Hf5BN4 (space group I4/m, no. 87)
functional: r2SCAN
remark: 92% if the elements aren't told apart
fractional area of the dominant set of symmetry-equivalent faces on the Wulff polyhedron: 58.1 %